DFT results

RuRhPt6 [P4/mmm] / DFT-r2SCAN / DOS at E_F: 1.28 per eV per atom
Y3Ni2Ge4 [C2/m] / DFT-r2SCAN / DOS at E_F: 0.44 per eV per atom
Au4Zn3 [R-3m] / DFT-r2SCAN / DOS at E_F: 0.27 per eV per atom
Ba2Sr3In4 [P-3m1] / DFT-r2SCAN / DOS at E_F: 0.61 per eV per atom
GaCr3N2 [Cmcm] / DFT-r2SCAN / DOS at E_F: 0.33 per eV per atom
YAl [Pm-3m] / DFT-r2SCAN / DOS at E_F: 0.32 per eV per atom
U6Co [I4/mcm] / DFT-r2SCAN / DOS at E_F: 1.64 per eV per atom
Cu5Ga3 [Cmmm] / DFT-r2SCAN / DOS at E_F: 0.27 per eV per atom
CaScNi4 [F-43m] / DFT-r2SCAN / DOS at E_F: 1.01 per eV per atom
La2YMgFe [P4/mmm] / DFT-r2SCAN / DOS at E_F: 1.10 per eV per atom
RuSe [P4/nmm] / r2SCAN+rVV10 / DOS at E_F: 0.39 per eV per atom
ThMg3Rh4 [R-3m] / DFT-r2SCAN / DOS at E_F: 0.30 per eV per atom
Zr3IrPtAuZn3 [P-6] / DFT-r2SCAN / DOS at E_F: 0.47 per eV per atom
CePdCuGe2 [I-4m2] / DFT-r2SCAN / DOS at E_F: 0.52 per eV per atom
Zr12AgIn3 [P4/mmm] / DFT-r2SCAN / DOS at E_F: 0.95 per eV per atom
Co2Zn [C2/m] / DFT-r2SCAN / DOS at E_F: 0.37 per eV per atom
SrPt2InSb [P2_1/m] / DFT-r2SCAN / DOS at E_F: 0.50 per eV per atom
Sc6PtSb2 [P-62m] / DFT-r2SCAN / DOS at E_F: 0.68 per eV per atom
ordered Hf0.5Ti1.5As [I4mm] / DFT-r2SCAN / DOS at E_F: 0.50 per eV per atom
YMgB14 [Imma] / DFT-r2SCAN / DOS at E_F: 0.11 per eV per atom
La2Ru2B2C [C2/m] / DFT-r2SCAN / DOS at E_F: 0.45 per eV per atom
WNi2Ru [P4/mmm] / DFT-r2SCAN / DOS at E_F: 0.63 per eV per atom
MgCo3Ru3P4 [P-6m2] / DFT-r2SCAN / DOS at E_F: 0.59 per eV per atom
ScSn5 [Cmmm] / DFT-r2SCAN / DOS at E_F: 0.59 per eV per atom
Ti6Fe5Ge [Immm] / DFT-r2SCAN / DOS at E_F: 0.46 per eV per atom
Ca4PtCu3 [Pmm2] / DFT-r2SCAN / DOS at E_F: 0.39 per eV per atom
Ca2AuSb [Amm2] / r2SCAN+rVV10 / DOS at E_F: 0.31 per eV per atom
MoMnRh14 [P4/mmm] / DFT-r2SCAN / DOS at E_F: 1.12 per eV per atom
TiNi2Cu [Pmmn] / DFT-r2SCAN / DOS at E_F: 0.51 per eV per atom
Ta2MnNi9 [P4/mmm] / DFT-r2SCAN / DOS at E_F: 0.17 per eV per atom
SrNi2Si [Pmmn] / DFT-r2SCAN / DOS at E_F: 0.33 per eV per atom
BaRhIr2Ga4 [R-3m] / DFT-r2SCAN / DOS at E_F: 0.39 per eV per atom